Simulation summary

When silica (SiO2) [Pna2_1, orthorhombic] is calculated with Vashishta (force field), the unit cell volume (12 atoms) is 169.2 Å³. When HfTi2AlN [Cmcm, orthorhombic] is calculated with SevenNet-l3i5 (machine-learned potential), the unit cell volume is 298.9 Å³ and the number of atoms in the cell is 20. When PbSn2ZnSe3S [Cm] is calculated with r²SCAN, the unit cell volume is 449.9 Å³ and the number of formula units Z is 2. When SrZnInAl2 [Imm2, orthorhombic] is calculated with HISS, the unit cell volume (10 atoms) is 226.1 Å³.